Calculated properties

We ran r²SCAN on YMgCo4 [F-43m] and found that its unit cell volume is 345.8 Å³, its number of formula units Z is 4 and its volume per atom is 14.41 Å³.

We ran r2SCAN+D3(BJ)-ATM+SOC on trigonal GaCaLiF₆ [P312] and found that its cell volume (Z = 1) is 107.6 Å³ and its volume per atom is 11.95 Å³.